Calculated properties

- Sr3Ga2TaO9 (P-3m1): r²SCAN magnetization M 0.00 Bohr magnetons per atom
- V₂WPd (Cmmm): r²SCAN magnetization M 0.00 Bohr magnetons per atom
- Sr₅As₄ (Cmce): r²SCAN+rVV10 magnetization M 0.00 Bohr magnetons per atom
- ScCoGe (Pnma): r²SCAN magnetization M 0.00 Bohr magnetons per atom
- AgSbSe (Pnma): r²SCAN+rVV10 magnetization M 0.00 Bohr magnetons per atom
- AlRe₃O₁₂ (C2/c): r²SCANh magnetization M 0.00 Bohr magnetons per atom
- MnCo₃Ge₂ (P3̄m1): r²SCAN magnetization M 1.03 Bohr magnetons per atom
- NbV₂C (P6₃/mmc): r²SCAN magnetization M 0.00 Bohr magnetons per atom